Simulation summary

Q: What does r2SCAN give for Al9Ba2Ir3 (C2/c)?
A: The ΔH_f is -0.61 eV atom⁻¹.

Q: What does r2SCAN give for Rb2LiCaF6 (P4/mmm)?
A: The ΔH_f is -3.03 eV atom⁻¹.

Q: What does r²SCAN+U give for FeGaIrO6 (P-31c)?
A: The ΔH_f is -1.35 eV atom⁻¹.

Q: What does r2SCAN give for Ni15Si4Ti (P4/mmm)?
A: The ΔH_f is -0.44 eV atom⁻¹.

Q: What does r2SCAN give for MgS (F-43m)?
A: The ΔH_f is -1.65 eV atom⁻¹.
In experiments on MgS (Fm-3m), the formation enthalpy is -333 kJ/mol.

Q: What does HSE06+D3 give for PbSnS3 (Pnma)?
A: The ΔH_f is -0.57 eV atom⁻¹.

Task: estimate the PBEsol result for Ag3PtSc4 (P4/mmm).
Answer: ΔH_f -0.54 eV atom⁻¹

Task: estimate the r2SCAN result for Au3Zr5 (P4/mmm).
Answer: ΔH_f -0.46 eV atom⁻¹